r2SCAN+rVV10 run on Ga4HgAs4Se (space group R3m), V_As^{×}, under As-rich growth conditions, 3a site at x = 0, y = 0, z = 0.05 (remark: ends as Hg on As's site beside a vacancy of Hg) finished: formation energy E_f = 2.44 eV
HSE06 hybrid DFT run on indium aluminum arsenide In3AlAs4 (space group I-42m), As_Al^{×}, vs. pure elements, 40 atoms/cell (remark: doubtful: it includes the strain energy of another functional's geometry) finished: formation energy E_f = 2.58 eV
r2SCAN meta-GGA run on MnTh2N3 (space group Immm), neutral N vacancy, N-rich finished: formation energy E_f = 3.17 eV
MACE-MPA-0 (machine-learned potential) run on calcium lanthanum titanium oxide CaLa3Ti4O12 (space group Pm), V_O^{×} (site 1 of 8), vs. pure elements, 40 atoms/cell finished: formation energy E_f = 6.29 eV
HSE06 hybrid DFT run on H4CoO2Br2 (space group C2/m), V_H^{×}, vs. pure elements, 27 atoms/cell (remark: doubtful: it includes the strain energy of another functional's geometry) finished: formation energy E_f = 2.56 eV
HSE06 hybrid DFT run on LiMoOsAl intermetallic (space group F-43m), Al_Li^{×}, vs. pure elements, 32 atoms/cell (remark: doubtful: it includes the strain energy of another functional's geometry) finished: formation energy E_f = 0.31 eV
r2SCAN meta-GGA run on CaRhSn2 (space group Cmcm), neutral Sn vacancy, Sn-rich finished: formation energy E_f = 1.62 eV
DFT-LDA run on Y6Sb2As3Te (space group P-1), Sb_As^{×} (site 1 of 2), vs. pure elements, 36 atoms/cell (remark: doubtful: it includes the strain energy of another functional's geometry) finished: formation energy E_f = 0.68 eV
DFT (PBEsol) run on titanium tantalum niobium carbide Ti2TaNbC4 (space group Pmmm), V_Ti^{×}, vs. pure elements, 32 atoms/cell finished: formation energy E_f = 6.85 eV
HSE06 hybrid DFT run on Rh2SrSiAs (space group I4mm), Si_Rh^{×}, vs. pure elements, 25 atoms/cell (remark: doubtful: it includes the strain energy of another functional's geometry) finished: formation energy E_f = 2.65 eV
MACE-MPA-0 (machine-learned potential) run on silver nickel telluride AgNi5Te8 (space group I-4m2), V_Ni^{×} (6-fold site), vs. pure elements, 28 atoms/cell finished: formation energy E_f = 1.32 eV
SevenNet-l3i5 (machine-learned potential) run on YZr2Zn intermetallic (space group P4mm), V_Zr^{×} (next to 1 Y, 4 Zn and 8 Zr), vs. pure elements, 32 atoms/cell finished: formation energy E_f = 1.70 eV
DFT (PBEsol) run on Zr3Ir2RhAl3 (space group P31m), neutral Al-on-Zr antisite, 27-atom cell, from the pure elements finished: formation energy E_f = 0.99 eV
HSE06 hybrid DFT run on Ni3CuAl2 intermetallic (space group Cmmm), V_Ni^{×} (next to 4 Al, 4 Cu and 4 Ni), vs. pure elements, 36 atoms/cell (remark: doubtful: it includes the strain energy of another functional's geometry) finished: formation energy E_f = 1.29 eV
DFT (PBEsol) run on Hf5Cu3 (space group P4/mmm), neutral Hf vacancy (site 3 of 3), 32-atom cell, Hf-rich finished: formation energy E_f = 3.36 eV
r2SCAN meta-GGA run on platinum palladium silicide PtPdSi (space group Pnma), V_Si^{×}, vs. pure elements, 24 atoms/cell finished: formation energy E_f = 2.65 eV